DFT results

Task: estimate the MS-PBEl result for fcc Ar [Fm-3m].
Answer: m_e* 0.63 m_0
In experiments on it, the electron mass is 0.5 m_e (solid, from Wannier series of Xe impurity, impurity exciton spectra).

Q: What does DFT-r2SCAN give for LiHfIrSn [F-43m]?
A: The V/N is 16.6 Å^3/atom.